r2SCAN gives Ca₂Pd₂Sn in #71 a nearest-neighbour Pd–Sn distance of 2.70 Å and a nearest-neighbour Ca–Pd distance of 3.05 Å.
r2SCAN predicts that Ba₆IrIn₂ in #14 has a nearest-neighbour Ba–Ir distance of 3.00 Å and a nearest-neighbour Ba–In distance of 3.59 Å.
r2SCAN+rVV10 predicts that Pa2PI2 in P-3m1 has a nearest-neighbour Pa–P distance of 2.73 Å and a nearest-neighbour Pa–I distance of 3.18 Å.
r2SCAN+rVV10 predicts that K₂SrMgBr₆ in #14 has a nearest-neighbour Mg–Br distance of 2.67 Å, a nearest-neighbour Sr–Br distance of 3.00 Å and a nearest-neighbour K–Br distance of 3.25 Å.
r2SCAN predicts that AmHP₄O₁₂ in #2 has a nearest-neighbour H–O distance of 1.00 Å, a nearest-neighbour P–O distance of 1.47 Å and a nearest-neighbour Am–O distance of 2.35 Å.
r2SCAN predicts that MgAt₂O₆ in #4 has a nearest-neighbour At–O distance of 1.95 Å and a nearest-neighbour Mg–O distance of 2.04 Å.
r2SCAN gives Ca2Cu4GaSi3 in P-4m2 a nearest-neighbour Cu–Si distance of 2.36 Å, a nearest-neighbour Cu–Ga distance of 2.44 Å and a nearest-neighbour Ca–Si distance of 3.07 Å.
r2SCAN+rVV10 gives InZrS₂ in #156 a nearest-neighbour Zr–S distance of 2.56 Å and a nearest-neighbour In–S distance of 2.83 Å.
r2SCAN gives Ni2Pd8Cu in C2/m a nearest-neighbour Ni–Pd distance of 2.60 Å, a nearest-neighbour Pd–Cu distance of 2.66 Å and a NN Pd–Pd separation of 2.68 Å.
r2SCAN+U gives KFe(NO3)(PO4) in P-1 a nearest-neighbour N–O distance of 1.23 Å, a nearest-neighbour P–O distance of 1.54 Å, a nearest-neighbour Fe–O distance of 1.93 Å and a nearest-neighbour K–O distance of 2.82 Å.
r2SCAN+U+rVV10 predicts that Tl₆VBr₈ in #225 has a nearest-neighbour V–Br distance of 2.70 Å and a nearest-neighbour Tl–Br distance of 3.26 Å.
r2SCAN gives SrPb2PuO6 in C2/m a nearest-neighbour Pu–O distance of 1.87 Å, a nearest-neighbour Pb–O distance of 2.36 Å and a nearest-neighbour Sr–O distance of 2.49 Å.